Ag3Cu3Ta2Te8 in R3m, temperature: 600, bands: hse06, doping: 19 by r2SCAN's bands fitted to HSE06's (with spin-orbit coupling) => signed HSE06+SOC energy gap of the underlying bands (negative = overlap) 1.69 eV